rVV10 gives P substituting for S in NbWSSe3 [Pmn21] (1 in 4) a near-Fermi-level density of states (DOS, window half-width ≈ 0.4 eV) of 0.498 states/eV per atom. HSE06 gives Ga2Al6N4Sb3As [Cm] (+4.5% uniaxial strain along [010]) a near-Fermi-level density of states (DOS, window half-width ≈ 0.4 eV) of 0.120 states/eV per atom. GAM gives Co9ZnGa2 [P4/mmm] (at 12 GPa) a near-Fermi-level density of states (DOS, window half-width ≈ 0.4 eV) of 1.401 states/eV per atom, a spin polarization near EF of -83.07 % and a maximum site-projected spin moment of 1.671 μB. rSCAN predicts that Pb4Se3S5 [Cm] has a near-Fermi-level density of states (DOS, window half-width ≈ 0.4 eV) of 0.413 states/eV per atom. HISS predicts that Al3Au2AgSc3 [P31c] has a near-Fermi-level density of states (DOS, window half-width ≈ 0.4 eV) of 0.211 states/eV per atom. r2SCAN predicts that a Sc(Hf) center (site 2 of 3) in SnRu6Hf5 [Immm] (Sc doping level: 10%) has a near-Fermi-level density of states (DOS, window half-width ≈ 0.4 eV) of 0.189 states/eV per atom. r²SCAN+D3(BJ) predicts that C12H12Cl4AuN2 [P-1] (at 2 GPa) has a near-Fermi-level density of states (DOS, window half-width ≈ 0.4 eV) of 0.103 states/eV per atom. HISS+SOC predicts that Mo8Nb2Ta [C2/m] ((001) in-plane biaxial strain of +2%) has a near-Fermi-level density of states (DOS, window half-width ≈ 0.4 eV) of 0.381 states/eV per atom. HSE06 predicts that a Pt(Mg)^× center in AlCuPtY3Mg3 [P3] (27-atom simulation cell) has a near-Fermi-level density of states (DOS, window half-width ≈ 0.4 eV) of 0.573 states/eV per atom. r2SCAN predicts that a neutral W vacancy (next to 4 Mo and 4 W) in W4Mo3 [C2/m] (28-atom cell) has a near-Fermi-level density of states (DOS, window half-width ≈ 0.4 eV) of 0.506 states/eV per atom. MS1 predicts that FeMn4Ge3 [P-31m] has a near-Fermi-level density of states (DOS, window half-width ≈ 0.4 eV) of 0.430 states/eV per atom, a spin polarization near EF of -19.81 % and a maximum site-projected spin moment of 3.483 μB. PBEsol gives AlV2Nb [I4/mmm] a near-Fermi-level density of states (DOS, window half-width ≈ 0.4 eV) of 0.840 states/eV per atom, a GH of 56.64 GPa, a VRH Young's modulus of 152.1 GPa, a highest phonon frequency at q = 0 for the cell used in the calculation of 358.5 cm⁻¹, an energy of mixing ΔE_mix (reference states: V3Al and Nb3Al, both in space group P4/mmm) of 56.95 meV/atom and a Poisson's ratio (Hill) of 0.343. EV93 predicts that a Ru(Ge) center in inverse Heusler CoFe2Ge (site fraction 1/8) has a near-Fermi-level density of states (DOS, window half-width ≈ 0.4 eV) of 0.652 states/eV per atom, a spin polarization near EF of -8.99 % and a maximum site-projected spin moment of 2.702 μB. HSEsol gives WGe5C6 [C222] (at 3 GPa) a near-Fermi-level density of states (DOS, window half-width ≈ 0.4 eV) of 0.263 states/eV per atom. SCAN+rVV10 gives MoO2 (molybdenum(IV) oxide) [Pa-3] a near-Fermi-level density of states (DOS, window half-width ≈ 0.4 eV) of 0.226 states/eV per atom, a spin polarization near EF of 97.35 % and a maximum site-projected spin moment of 1.884 μB. r²SCAN+SOC gives Hf2Te [C2/m] ((001) in-plane biaxial strain of +1%) a near-Fermi-level density of states (DOS, window half-width ≈ 0.4 eV) of 0.671 states/eV per atom.